Computed values

RbHB₂P₂O₉ (P2₁/c), at 300 K
functional: DFT-r2SCAN
lattice thermal conductivity along the b axis: 1.2 W m⁻¹ K⁻¹
c-axis phonon thermal conductivity kph: 1.3 W m⁻¹ K⁻¹

TiSn7O16 (Immm)
functional: DFT-r2SCAN
ρ: 6.61 g/cm^3
ΔE vs. competing phases: 15 meV atom⁻¹
energy of cohesion: 5.08 eV/atom